| formula | symmetry | method | result |
|---|---|---|---|
| monoclinic Ge3SiO8 | #5 | PET-MAD-S 1.6+D3(BJ) (machine-learned potential) | volume of the conventional unit cell 336.7 Å³; number of formula units Z 2; volume per atom 14.03 Å³ |
| trigonal Ce2O2S | #164 | LDA+U | unit cell volume 91.70 Å³; number of formula units Z 1; volume per atom 18.34 Å³ |